First-principles data

r²SCAN gives CaO₆SnY₂ in R3, No. 146 (remark: signs depend on the cell's orientation) an electrons' part of the Pockels coefficient (r13) of -0.09 pm/V, an electrons' part of the Pockels coefficient (r33) of 0.14 pm/V, an electrons' part of the Pockels coefficient (r11) of -0.22 pm/V, an electrons' part of the Pockels coefficient (r22) of 0.16 pm/V, an electrons' part of the Pockels coefficient (r41) of 0.00 pm/V and an electrons' part of the Pockels coefficient (r51) of -0.10 pm/V.
r²SCAN gives Ga₅P₃Se₃ in Pmm2, No. 25 (remark: signs depend on the cell's orientation) an electrons' part of the Pockels coefficient (r51) of 2.62 pm/V, an electrons' part of the Pockels coefficient (r13) of 2.61 pm/V, an electrons' part of the Pockels coefficient (r42) of -2.59 pm/V, an electrons' part of the Pockels coefficient (r23) of -2.58 pm/V and an electrons' part of the Pockels coefficient (r33) of 0.60 pm/V.
r²SCAN predicts that TaSeO5 in P1 (remark: signs depend on the cell's orientation) has an electrons' part of the Pockels coefficient (r22) of 1.26 pm/V, an electrons' part of the Pockels coefficient (r53) of -0.56 pm/V, an electrons' part of the Pockels coefficient (r51) of 0.53 pm/V, an electrons' part of the Pockels coefficient (r11) of -0.63 pm/V, an electrons' part of the Pockels coefficient (r62) of -0.54 pm/V and an electrons' part of the Pockels coefficient (r43) of 0.29 pm/V.
r²SCAN gives In2TeO6 in P321 (remark: signs depend on the cell's orientation) an electrons' part of the Pockels coefficient (r41) of 0.00 pm/V and an electrons' part of the Pockels coefficient (r11) of 0.07 pm/V.
r²SCAN and r²SCAN+rVV10 gives CsGeI3 in R3m (remark: signs depend on the cell's orientation) an electrons' part of the Pockels coefficient (r51) of -8.28 pm/V, an electrons' part of the Pockels coefficient (r22) of 5.77 pm/V, an electrons' part of the Pockels coefficient (r13) of -8.14 pm/V and an electrons' part of the Pockels coefficient (r33) of -3.77 pm/V.
r²SCAN and r²SCAN+rVV10 gives Li₂Se₃Sn in Cc, No. 9 (remark: signs depend on the cell's orientation) an electrons' part of the Pockels coefficient (r33) of -4.12 pm/V, an electrons' part of the Pockels coefficient (r11) of -1.28 pm/V, an electrons' part of the Pockels coefficient (r53) of -1.18 pm/V, an electrons' part of the Pockels coefficient (r13) of 0.67 pm/V, an electrons' part of the Pockels coefficient (r21) of 0.40 pm/V and an electrons' part of the Pockels coefficient (r42) of 0.98 pm/V.
r²SCAN gives RbZnBe3F9 in P-6c2 (remark: signs depend on the cell's orientation) an electrons' part of the Pockels coefficient (r22) of -0.08 pm/V.
r²SCAN predicts that BeCu₂GeS₄ in I4̄2m, No. 121 (remark: signs depend on the cell's orientation) has an electrons' part of the Pockels coefficient (r41) of -1.13 pm/V and an electrons' part of the Pockels coefficient (r63) of -1.27 pm/V.
r²SCAN and r²SCAN+rVV10 predicts that AgGaSiSe4 in I-4 (remark: signs depend on the cell's orientation) has an electrons' part of the Pockels coefficient (r41) of -2.74 pm/V, an electrons' part of the Pockels coefficient (r63) of -2.73 pm/V, an electrons' part of the Pockels coefficient (r13) of 0.95 pm/V and an electrons' part of the Pockels coefficient (r51) of 0.96 pm/V.
r²SCAN gives Ba₂MoO₅ in P1, No. 1 (remark: signs depend on the cell's orientation) an electrons' part of the Pockels coefficient (r62) of 0.01 pm/V, an electrons' part of the Pockels coefficient (r53) of -0.31 pm/V, an electrons' part of the Pockels coefficient (r21) of 0.01 pm/V, an electrons' part of the Pockels coefficient (r11) of 0.31 pm/V, an electrons' part of the Pockels coefficient (r41) of -0.07 pm/V and an electrons' part of the Pockels coefficient (r52) of -0.07 pm/V.
r²SCAN gives LaN₃Ta in Cm, No. 8 (remark: signs depend on the cell's orientation) an electrons' part of the Pockels coefficient (r11) of 1.64 pm/V, an electrons' part of the Pockels coefficient (r21) of 1.12 pm/V, an electrons' part of the Pockels coefficient (r31) of 1.27 pm/V, an electrons' part of the Pockels coefficient (r62) of 1.14 pm/V, an electrons' part of the Pockels coefficient (r53) of 1.21 pm/V and an electrons' part of the Pockels coefficient (r51) of 1.24 pm/V.
r²SCAN predicts that NbO₈Rb₃ in I4̄2m, No. 121 (remark: signs depend on the cell's orientation) has an electrons' part of the Pockels coefficient (r63) of 0.45 pm/V and an electrons' part of the Pockels coefficient (r41) of 0.45 pm/V.
r²SCAN gives 10H-SiC in P3m1 (remark: signs depend on the cell's orientation) an electrons' part of the Pockels coefficient (r51) of 0.52 pm/V, an electrons' part of the Pockels coefficient (r13) of 0.54 pm/V and an electrons' part of the Pockels coefficient (r22) of 0.00 pm/V.
r²SCAN and r²SCAN+rVV10 gives BaSrMgP2 in Cmc21 (remark: signs depend on the cell's orientation) an electrons' part of the Pockels coefficient (r33) of 2.05 pm/V, an electrons' part of the Pockels coefficient (r42) of -0.25 pm/V, an electrons' part of the Pockels coefficient (r13) of -0.30 pm/V, an electrons' part of the Pockels coefficient (r23) of -0.26 pm/V and an electrons' part of the Pockels coefficient (r51) of -0.30 pm/V.
r²SCAN gives CaO₇Si₂Ti in C2, No. 5 (remark: signs depend on the cell's orientation) an electrons' part of the Pockels coefficient (r41) of 1.18 pm/V, an electrons' part of the Pockels coefficient (r43) of -0.71 pm/V, an electrons' part of the Pockels coefficient (r32) of -0.75 pm/V, an electrons' part of the Pockels coefficient (r52) of 1.18 pm/V, an electrons' part of the Pockels coefficient (r63) of 1.14 pm/V and an electrons' part of the Pockels coefficient (r12) of -0.38 pm/V.
r²SCAN and r²SCAN+rVV10 gives Cd4BeTe5 in I-4 (remark: signs depend on the cell's orientation) an electrons' part of the Pockels coefficient (r41) of -2.85 pm/V, an electrons' part of the Pockels coefficient (r63) of -2.88 pm/V, an electrons' part of the Pockels coefficient (r13) of -2.27 pm/V and an electrons' part of the Pockels coefficient (r51) of -2.24 pm/V.